DFT results

[r²SCAN] Cu1 Ge2 Mn5 (space group Amm2, orthorhombic), -1% strain applied along the [010] axis: magnetic moment = 2.2 μ_B/atom